First-principles data

According to DFT (r2SCAN), tetragonal BaSr2Au2 (P4/mbm) has a colour CIELAB (L*) of 80, a colour CIELAB (a*) of -2, a colour CIELAB (b*) of 16 and a colour CIELAB (C*) of 16.

At the DFT (r2SCAN) level, B2 PrMg shows a colour CIELAB (L*) of 82, a colour CIELAB (a*) of -1, a colour CIELAB (b*) of 6 and a colour CIELAB (C*) of 6.

At the DFT (r2SCAN) level, orthorhombic TiTaNi (Fmmm) shows a colour CIELAB (L*) of 82, a colour CIELAB (a*) of 2, a colour CIELAB (b*) of 5 and a colour CIELAB (C*) of 6.

At the r2SCAN+rVV10 level, monoclinic BiTeS (C2/m) shows a colour CIELAB (L*) of 70, a colour CIELAB (a*) of 2, a colour CIELAB (b*) of -6 and a colour CIELAB (C*) of 6.

According to DFT (r2SCAN), ZrNb2Ru5B2 (Cmmm) has a colour CIELAB (L*) of 80, a colour CIELAB (a*) of 0.00, a colour CIELAB (b*) of -1 and a colour CIELAB (C*) of 1.

At the DFT (r2SCAN) level, tetragonal CaZr2Zn3 (P4/mmm) shows a colour CIELAB (L*) of 77, a colour CIELAB (a*) of -2, a colour CIELAB (b*) of 1 and a colour CIELAB (C*) of 3.

At the DFT (r2SCAN) level, ZrCu4ZnAl2 (R-3m) shows a colour CIELAB (L*) of 78, a colour CIELAB (a*) of -2, a colour CIELAB (b*) of 3 and a colour CIELAB (C*) of 4.

According to DFT (r2SCAN), La2Zn5Ga3 (Ibam) has a colour CIELAB (L*) of 79, a colour CIELAB (a*) of 0.00, a colour CIELAB (b*) of 1 and a colour CIELAB (C*) of 1.

According to r2SCAN+rVV10, tetragonal Ag3GeTe4 (I-42m) has a colour CIELAB (L*) of 53, a colour CIELAB (a*) of 4, a colour CIELAB (b*) of -8 and a colour CIELAB (C*) of 9.

At the DFT (r2SCAN) level, tetragonal YIrPdSi2 (I-4m2) shows a colour CIELAB (L*) of 78, a colour CIELAB (a*) of -4, a colour CIELAB (b*) of 8 and a colour CIELAB (C*) of 9.

According to DFT (r2SCAN), orthorhombic Ca3Pt2Sn7 (Cmmm) has a colour CIELAB (L*) of 79, a colour CIELAB (a*) of 2, a colour CIELAB (b*) of 4 and a colour CIELAB (C*) of 4.

At the DFT (r2SCAN) level, La2CoAu (Amm2) shows a colour CIELAB (L*) of 80, a colour CIELAB (a*) of 1, a colour CIELAB (b*) of 4 and a colour CIELAB (C*) of 4.

According to DFT (r2SCAN), orthorhombic CaIrInSn (Cmc2_1) has a colour CIELAB (L*) of 73, a colour CIELAB (a*) of 2, a colour CIELAB (b*) of 1 and a colour CIELAB (C*) of 3.

According to DFT (r2SCAN), rhombohedral BaCa2Au9 (R-3m) has a colour CIELAB (L*) of 81, a colour CIELAB (a*) of 8, a colour CIELAB (b*) of 10 and a colour CIELAB (C*) of 13.

At the DFT (r2SCAN) level, monoclinic Ag2CdIn2 (C2/m) shows a colour CIELAB (L*) of 91, a colour CIELAB (a*) of -2, a colour CIELAB (b*) of -1 and a colour CIELAB (C*) of 2.

According to DFT (r2SCAN), LaCu6Au6 (Immm) has a colour CIELAB (L*) of 82, a colour CIELAB (a*) of 4, a colour CIELAB (b*) of 8 and a colour CIELAB (C*) of 9.

At the DFT (r2SCAN) level, tetragonal MoPd4 (I4/m) shows a colour CIELAB (L*) of 88, a colour CIELAB (a*) of -2, a colour CIELAB (b*) of 2 and a colour CIELAB (C*) of 3.

At the DFT (r2SCAN) level, cubic AgPdTe (F-43m) shows a colour CIELAB (L*) of 56, a colour CIELAB (a*) of -8, a colour CIELAB (b*) of -20 and a colour CIELAB (C*) of 22.

At the DFT (r2SCAN) level, Sc2Zn16Ga (R3m) shows a colour CIELAB (L*) of 82, a colour CIELAB (a*) of 0.00, a colour CIELAB (b*) of -4 and a colour CIELAB (C*) of 4.

According to DFT (r2SCAN), orthorhombic La3Pt2Zn9 (Immm) has a colour CIELAB (L*) of 81, a colour CIELAB (a*) of 1, a colour CIELAB (b*) of 2 and a colour CIELAB (C*) of 2.

According to DFT (r2SCAN), monoclinic Pt2Cu3Zn8 (C2/m) has a colour CIELAB (L*) of 83, a colour CIELAB (a*) of 5, a colour CIELAB (b*) of 11 and a colour CIELAB (C*) of 12.

At the DFT (r2SCAN) level, monoclinic MgAu2In (Pm) shows a colour CIELAB (L*) of 89, a colour CIELAB (a*) of -2, a colour CIELAB (b*) of 0.00 and a colour CIELAB (C*) of 2.

According to DFT (r2SCAN), shandite-type Co3InSnS2 has a colour CIELAB (L*) of 70, a colour CIELAB (a*) of 1, a colour CIELAB (b*) of 0.00 and a colour CIELAB (C*) of 1.

At the DFT (r2SCAN) level, YAu (Cmcm) shows a colour CIELAB (L*) of 82, a colour CIELAB (a*) of -5, a colour CIELAB (b*) of 13 and a colour CIELAB (C*) of 14.

At the DFT (r2SCAN) level, tetragonal SmPt2Ge2 (P4/nmm) shows a colour CIELAB (L*) of 73, a colour CIELAB (a*) of 10, a colour CIELAB (b*) of 8 and a colour CIELAB (C*) of 13.

According to DFT (r2SCAN), orthorhombic La2AgAl (Pmm2) has a colour CIELAB (L*) of 83, a colour CIELAB (a*) of -3, a colour CIELAB (b*) of 5 and a colour CIELAB (C*) of 6.

According to DFT (r2SCAN), Sr3Zn3In2 (Cmcm) has a colour CIELAB (L*) of 81, a colour CIELAB (a*) of -5, a colour CIELAB (b*) of 7 and a colour CIELAB (C*) of 8.

According to DFT (r2SCAN), tetragonal SrPd2Zn9 (I4_1/amd) has a colour CIELAB (L*) of 87, a colour CIELAB (a*) of 1, a colour CIELAB (b*) of 8 and a colour CIELAB (C*) of 8.

At the DFT (r2SCAN) level, tetragonal La2ZrAg (P4/mmm) shows a colour CIELAB (L*) of 84, a colour CIELAB (a*) of 2, a colour CIELAB (b*) of 2 and a colour CIELAB (C*) of 3.

At the DFT (r2SCAN) level, tetragonal Hf2TiZnN (P4/mmm) shows a colour CIELAB (L*) of 75, a colour CIELAB (a*) of 2, a colour CIELAB (b*) of -3 and a colour CIELAB (C*) of 3.

According to DFT (r2SCAN), monoclinic Ta4CN (C2/m) has a colour CIELAB (L*) of 77, a colour CIELAB (a*) of 0.00, a colour CIELAB (b*) of 3 and a colour CIELAB (C*) of 3.

At the DFT (r2SCAN) level, tetragonal LaIrPtSn2 (P4/nmm) shows a colour CIELAB (L*) of 73, a colour CIELAB (a*) of 3, a colour CIELAB (b*) of 6 and a colour CIELAB (C*) of 7.